{"compound": "monoclinic Li2P3Pd5", "space_group": "C2/c", "method": "r2SCAN", "shear modulus [GPa]": 37, "Young's modulus [GPa]": 99}